DFT (r2SCAN) gives monoclinic Ba2Ni4CuSi4 in #12 a mean Bader charge (Ba) of 1.24 e, a mean Bader charge (Ni) of -0.60 e, a mean Bader charge (Cu) of 0.07 e and a mean Bader charge (Si) of -0.04 e.